Calculated properties

DFT (r2SCAN) predicts that tetragonal Ti<sub>3</sub>B<sub>2</sub> (P4/mbm) has a cell volume (Z = 2) of 118.3 Å³.
PET-OMat-S (machine-learned potential) gives cubic La<sub>2</sub>NiGa<sub>6</sub> (Fm-3m) a unit-cell volume of 721.2 Å³, a number of formula units Z of 4 and a volume per atom of 20.03 Å³.
hybrid DFT (HSE06) gives In4AlP4As (I-4m2) a cell volume V of 501.1 Å³ and a number of atoms in the cell of 20.
MACE-MPA-0 (machine-learned potential) gives orthorhombic Hf<sub>2</sub>ZrSiO<sub>8</sub> (C222) a volume of the conventional unit cell (Z = 2) of 309.6 Å³.